Simulation summary

scheelite-type silver perrhenate / DFT-r2SCAN / volume of the unit cell (24 atoms) 334.3 Å³
rhombohedral silver bismuth sulfide (R-3m, no. 166) / vdW-DF-cx / volume of the unit cell (hexagonal axes) 262.6 Å³ / number of formula units Z 3 / volume per atom 21.88 Å³